crystal; space group; theory; result
Rb2BrClF8; Immm; r²SCAN; "E above hull 22 meV/atom; atomisation energy per atom 2.57 eV per atom; crystal density 3.55 g/cm³"
Ca2(SO4)(OH)2; C2/c; r²SCAN; "E above hull 10 meV/atom; atomisation energy per atom 4.83 eV per atom; crystal density 2.53 g/cm³"
BaIr₄Se₈; C2/m, No. 12; r²SCAN; "E above hull 0.0 meV/atom; atomisation energy per atom 4.61 eV per atom; crystal density 9.16 g/cm³; energy of formation including the spin-orbit interaction -0.701 eV per atom"
C₈H₁₆CuN₄O₂; P1̄, No. 2; r2SCAN+rVV10; "E above hull 179 meV/atom; atomisation energy per atom 4.35 eV per atom; crystal density 1.65 g/cm³"
Li₂IrCuH₆; P3̄m1, No. 164; r²SCAN; "E above hull 39 meV/atom; atomisation energy per atom 3.14 eV per atom; crystal density 4.72 g/cm³; energy of formation including the spin-orbit interaction -0.317 eV per atom"
Sn5W8O22; P63/m; r2SCAN+U; "E above hull 27 meV/atom; crystal density 8.30 g/cm³"
K₃Ce₃HfSe₈; R3̄m, No. 166; r2SCAN+rVV10; "E above hull 25 meV/atom; atomisation energy per atom 4.85 eV per atom; crystal density 4.68 g/cm³; energy of formation including the spin-orbit interaction -1.904 eV per atom"
NiPdV₂O₈; P3̄m1, No. 164; r2SCAN+U; "E above hull 133 meV/atom; crystal density 4.42 g/cm³"
Na₂AgMnF₈; Cmmm, No. 65; r2SCAN+U; "E above hull 28 meV/atom; crystal density 3.71 g/cm³"
K₃Na₂InO₄; P2₁/c, No. 14; r²SCAN; "E above hull 0.0 meV/atom; atomisation energy per atom 3.38 eV per atom; crystal density 3.22 g/cm³"
SrGaPuO5; C2/c; r²SCAN; "E above hull 60 meV/atom; atomisation energy per atom 5.58 eV per atom; crystal density 6.63 g/cm³; energy of formation including the spin-orbit interaction -2.871 eV per atom"
AgCuCdSiTe₄; I4̄, No. 82; r2SCAN+rVV10; "E above hull 12 meV/atom; atomisation energy per atom 3.13 eV per atom; crystal density 5.85 g/cm³; energy of formation including the spin-orbit interaction -0.184 eV per atom"